Calculations on TaNbRuRh [I-4m2] with DFT-r2SCAN yield a volume of 15.7 Å³ per atom.